{"compound": "Hf2Au2In", "space_group": "P42/mnm", "method": "r²SCAN", "total magnetic moment per formula unit [μB]": 0.00}
{"compound": "RhOF", "space_group": "Pmn21", "method": "r²SCAN+U", "net moment [μB/formula unit]": 0.00}
{"compound": "Nd3Ru4Ge13", "space_group": "Pm-3n", "method": "r²SCAN", "remark": "4f moments left out", "magnetic moment [μB/formula unit]": 0.00}
{"compound": "MoP2S2", "space_group": "P3m1", "method": "HSE06+D3", "magnetic moment [μB per formula unit]": 0.00}